DFT results

## orthorhombic Ti2CN (space group Pmm2)
GFN1-xTB (tight binding) results
unit cell volume: 40.87 Å³
number of atoms in the cell: 4

## half-Heusler MgLiAs
DFT-LDA results
unit cell volume (12 atoms): 225.1 Å³
volume per atom: 18.76 Å³

## orthorhombic HgMgCa (space group Pnma)
r2SCAN meta-GGA results
volume of the unit cell (Z = 4): 309.5 Å³

## trigonal Hf9N10H2 (space group P-3m1)
r2SCAN meta-GGA results
cell volume V: 234.4 Å³
number of formula units Z: 1

## monoclinic ordered Cs0.5K1.5PbO3 (space group Pm)
DFT (PBEsol) results
cell volume: 234.6 Å³
number of atoms in the cell: 12

## orthorhombic NbY3O7 (space group Pnma)
MACE-MPA-0+D3(BJ) (machine-learned potential) results
volume of the conventional unit cell (44 atoms): 590.4 Å³

## hexagonal Bi3Pb3Ca10 (space group P-62m)
r2SCAN+rVV10 results
cell volume V (Z = 1): 521.3 Å³
volume per atom: 32.58 Å³

## Re3O8 (space group Cmmm)
DFT (PBE) results
volume of the unit cell: 287.3 Å³
number of formula units Z: 2
volume per atom: 13.06 Å³

## hexagonal MoTiN2 (space group P-6m2)
DFT (PBEsol) results
unit cell volume: 38.63 Å³
number of formula units Z: 1
volume per atom: 9.658 Å³

## RbLiBeI4 (space group P21/m)
r2SCAN+rVV10 results
conventional cell volume: 499.5 Å³
number of formula units Z: 2

## monoclinic GaIn5P3As3 (space group Cm)
DFT (PBEsol) results
volume of the unit cell: 620.0 Å³
number of atoms in the cell: 24

## orthorhombic Ga2In2YN5 (space group Immm)
r2SCAN meta-GGA results
volume of the conventional unit cell (20 atoms): 236.2 Å³